Simulation summary

## Sn3IrS8 in R-3m, no. 166
r2SCAN+rVV10 results
average Bader volume per Sn atom: 14.8 Å³
average Bader volume per Ir atom: 15.2 Å³
average Bader volume per S atom: 25.1 Å³

## CrCo4Ni in P4/mmm, no. 123
r²SCAN results
average Bader volume per Cr atom: 10.4 Å³
average Bader volume per Co atom: 10.9 Å³
average Bader volume per Ni atom: 10.9 Å³

## Zr4W2C3P3 in C2/c, no. 15
r²SCAN results
average Bader volume per Zr atom: 12.1 Å³
average Bader volume per W atom: 13.8 Å³
average Bader volume per C atom: 12.7 Å³
average Bader volume per P atom: 19.9 Å³

## PbSc2Te4 in Cmcm, no. 63
r2SCAN+rVV10 results
average Bader volume per Pb atom: 26.8 Å³
average Bader volume per Sc atom: 11.9 Å³
average Bader volume per Te atom: 40.4 Å³

## KCr3Se3 in P63/m, no. 176
r²SCAN results
average Bader volume per K atom: 21.8 Å³
average Bader volume per Cr atom: 13.3 Å³
average Bader volume per Se atom: 33.3 Å³

## FeSbTe in P21/c
r²SCAN results
average Bader volume per Fe atom: 12.5 Å³
average Bader volume per Sb atom: 23.0 Å³
average Bader volume per Te atom: 25.9 Å³

## Al5As3S3 in Pmm2, no. 25
r²SCAN results
average Bader volume per Al atom: 6.4 Å³
average Bader volume per As atom: 37.5 Å³
average Bader volume per S atom: 35.6 Å³

## CsCu2NbTe4 in Pna21, no. 33
r2SCAN+rVV10 results
average Bader volume per Cs atom: 39.1 Å³
average Bader volume per Cu atom: 16.1 Å³
average Bader volume per Nb atom: 16.8 Å³
average Bader volume per Te atom: 41.4 Å³

## Li5V(PO4)2F2 in P21/c
r2SCAN+U results
average Bader volume per Li atom: 3.2 Å³
average Bader volume per V atom: 7.9 Å³
average Bader volume per P atom: 2.7 Å³
average Bader volume per O atom: 15.0 Å³
average Bader volume per F atom: 13.9 Å³

## Y4AuSe3 in Cmmm, no. 65
r²SCAN results
average Bader volume per Y atom: 16.0 Å³
average Bader volume per Au atom: 36.4 Å³
average Bader volume per Se atom: 32.3 Å³

## hexagonal Co2Ge in P63/mmc
r²SCAN results
average Bader volume per Co atom: 10.8 Å³
average Bader volume per Ge atom: 12.9 Å³

## Sc2TiRh3 in P4/mmm, no. 123
r²SCAN results
average Bader volume per Sc atom: 10.2 Å³
average Bader volume per Ti atom: 9.5 Å³
average Bader volume per Rh atom: 22.1 Å³

## CaAu2Zn9 in I41/amd, no. 141
r²SCAN results
average Bader volume per Ca atom: 14.7 Å³
average Bader volume per Au atom: 22.4 Å³
average Bader volume per Zn atom: 15.2 Å³

## TaSbS4 in P2/m, no. 10
r2SCAN+rVV10 results
average Bader volume per Ta atom: 12.3 Å³
average Bader volume per Sb atom: 17.8 Å³
average Bader volume per S atom: 27.0 Å³

## ScTi3Mn8 in Cm, no. 8
r²SCAN results
average Bader volume per Sc atom: 11.1 Å³
average Bader volume per Ti atom: 12.3 Å³
average Bader volume per Mn atom: 16.4 Å³

## Rb3Ac3HfO8 in R-3m
r²SCAN results
average Bader volume per Rb atom: 26.2 Å³
average Bader volume per Ac atom: 23.4 Å³
average Bader volume per Hf atom: 10.7 Å³
average Bader volume per O atom: 17.7 Å³

## Fr3Al2H9 in P63/mmc, no. 194
r²SCAN results
average Bader volume per Fr atom: 42.4 Å³
average Bader volume per Al atom: 4.7 Å³
average Bader volume per H atom: 13.5 Å³

## Fe3Co8Ga5 in R-3m, no. 166
r²SCAN results
average Bader volume per Fe atom: 10.6 Å³
average Bader volume per Co atom: 11.8 Å³
average Bader volume per Ga atom: 11.6 Å³

## MgPd6In3 in P21/m
r²SCAN results
average Bader volume per Mg atom: 5.6 Å³
average Bader volume per Pd atom: 18.7 Å³
average Bader volume per In atom: 15.8 Å³

## YbAgGe in P-62m, no. 189
r²SCAN results
average Bader volume per Yb atom: 16.4 Å³
average Bader volume per Ag atom: 21.3 Å³
average Bader volume per Ge atom: 24.1 Å³

## C5H2F4N2 in P21/c
r2SCAN+rVV10 results
average Bader volume per C atom: 7.3 Å³
average Bader volume per H atom: 3.0 Å³
average Bader volume per N atom: 15.6 Å³
average Bader volume per F atom: 15.1 Å³

## PdPt6Al in P4/mmm, no. 123
r²SCAN results
average Bader volume per Pd atom: 13.7 Å³
average Bader volume per Pt atom: 16.8 Å³
average Bader volume per Al atom: 4.8 Å³

## LiCuO in I4/mmm, no. 139
r²SCAN results
average Bader volume per Li atom: 3.0 Å³
average Bader volume per Cu atom: 17.3 Å³
average Bader volume per O atom: 13.4 Å³

## BaAl4O7 in Pnma, no. 62
r²SCAN results
average Bader volume per Ba atom: 26.7 Å³
average Bader volume per Al atom: 3.5 Å³
average Bader volume per O atom: 17.3 Å³